{"compound": "tetragonal W₂Zr₃", "space_group": "I4/mmm, #139", "system": "+1.6% uniaxial strain along [001], other dimensions held", "method": "r2SCAN", "density of states N(E) averaged over approximately EF ± 0.2 eV [states/eV per atom]": 1.390, "strain energy Es [meV/atom]": 2.121, "uniaxial stress (+ tensile, − compressive) [GPa]": 2.073}